DFT results

PbGa₂Br₆ in R3, no. 146 (ε_biax = -4.5% in the (0001) plane, all other strains zero) was studied in rVV10, where its lowest optical phonon at the zone centre (negative if imaginary) equals 28.83 cm⁻¹.